Calculated properties

When FeSeBr [Pca21] is calculated with r2SCAN+rVV10, the volume of the conventional unit cell is 321.6 Å³ and the number of formula units Z is 4.
When TiWAl [P6$_3$/mmc] is calculated with MS2, the volume of the unit cell is 92.39 Å³, the number of formula units Z is 2 and the volume per atom is 15.40 Å³.
When hexagonal NiSe [P63/mmc] is calculated with r2SCAN+rVV10, the unit-cell volume is 63.64 Å³ and the number of formula units Z is 2.
When AlWO$_4$ [C2/m] is calculated with DFT-r2SCAN, the unit cell volume (Z = 4) is 237.6 Å³.
We ran DFT-r2SCAN on V11Cr4 [P42/mnm] and found that its volume of the conventional unit cell (30 atoms) is 387.6 Å³.
We ran r2SCAN+rVV10 on Pt$_3$CuAg$_5$ [Cmcm] and found that its cell volume is 563.4 Å³ and its number of formula units Z is 4.
We ran DFT-r2SCAN on YTcRu [Amm2] and found that its volume of the unit cell (24 atoms) is 431.3 Å³.
We ran DFT-PBEsol on ZnZr$_2$Sn [I4/mmm] and found that its volume of the conventional unit cell (8 atoms) is 156.8 Å³.
When o-CsCu$_5$S$_3$ is calculated with DFT-r2SCAN, the unit cell volume is 337.0 Å³ and the number of formula units Z is 2.
We ran DFT-r2SCAN on HfVSi [P4/nmm] and found that its volume of the conventional unit cell (6 atoms) is 94.92 Å³ and its volume per atom is 15.82 Å³.
We ran DFT-PBEsol on Pb$_2$GeSiO$_8$ [Cmm2] and found that its unit cell volume is 267.6 Å³ and its number of formula units Z is 2.
We ran DFT-r2SCAN on Nb$_4$Si [Cmcm] and found that its cell volume is 349.8 Å³ and its number of formula units Z is 4.
When Mn$_2$Ti$_3$N$_5$ [P4/mmm] is calculated with DFT-r2SCAN, the conventional cell volume (Z = 4) is 376.4 Å³.
When zinc-blende mercury selenide [F$\bar{4}$3m] is calculated with PBEsol+D3, the conventional cell volume is 224.1 Å³ and the number of atoms in the cell is 8.
We ran BEEF-vdW on hexagonal iron germanide and found that its volume of the unit cell is 88.56 Å³ and its number of atoms in the cell is 6.
We ran DFT-r2SCAN on Hf$_6$PtAl$_2$ [P$\bar{6}$2m] and found that its unit cell volume is 181.3 Å³ and its number of formula units Z is 1.
We ran DFT-r2SCAN on K$_2$MgZrSeS$_3$ [Pm] and found that its volume of the conventional unit cell (Z = 1) is 190.9 Å³ and its volume per atom is 23.86 Å³.
We ran N12 on ScZrCoSi$_2$ [C2/m] and found that its conventional cell volume (20 atoms) is 308.1 Å³.
When Sc$_2$BiAlO$_6$ [R3] is calculated with SevenNet-0 (machine-learned potential), the unit cell volume (hexagonal axes) is 364.4 Å³, the number of formula units Z is 3 and the volume per atom is 12.15 Å³.
When SiGeSe$_4$O$_{12}$ [P$\bar{1}$] is calculated with DFT-PBEsol, the unit cell volume (18 atoms) is 242.6 Å³.
We ran r2SCAN+rVV10 on SiTeS$_4$ [P1] and found that its unit cell volume (72 atoms) is 2012 Å³.
When InGaAlSb$_2$As [Cc] is calculated with DFT-HSE06, the cell volume V (Z = 4) is 686.9 Å³ and the volume per atom is 28.62 Å³.
When CdBe$_3$S$_3$Se [Pmm2] is calculated with DFT-PBEsol, the cell volume (8 atoms) is 137.2 Å³ and the volume per atom is 17.15 Å³.
We ran r2SCAN+U on CaLa$_2$Co$_2$Si$_3$O$_{12}$ [I4$_1$/acd] and found that its cell volume is 1899 Å³, its number of formula units Z is 8 and its volume per atom is 11.87 Å³.
When LaZnAl [Imm2] is calculated with r2SCAN+SOC, the cell volume is 276.1 Å³, the number of atoms in the cell is 12 and the volume per atom is 23.01 Å³.
We ran HISS on Ba$_6$Ru$_2$N$_6$O [R$\bar{3}$] (remark: doubtful) and found that its volume of the unit cell (hexagonal axes, 45 atoms) is 955.6 Å³.
When MgZnO$_2$ [P$\bar{4}$m2] is calculated with rigid-ion Morse (force field), the cell volume V is 47.53 Å³ and the number of formula units Z is 1.
We ran DFT-r2SCAN on La$_6$AmO$_{12}$ [R$\bar{3}$] and found that its unit cell volume (hexagonal axes, Z = 3) is 944.5 Å³ and its volume per atom is 16.57 Å³.
When Na5Lu6AuS12 [C2] is calculated with DFT-HSE06, the volume of the unit cell (48 atoms) is 1078 Å³.
When HfCuGe [I4/mmm] is calculated with PET-OMat-S (machine-learned potential), the volume of the conventional unit cell is 194.3 Å³ and the number of atoms in the cell is 12.
When CdHgTeSe [Pm] is calculated with MACE-MPA-0 (machine-learned potential), the unit cell volume is 269.3 Å³ and the number of formula units Z is 2.
We ran DFT-r2SCAN on Pd$_8$AgGa$_2$ [C2/m] and found that its unit cell volume is 329.5 Å³, its number of atoms in the cell is 22 and its volume per atom is 14.98 Å³.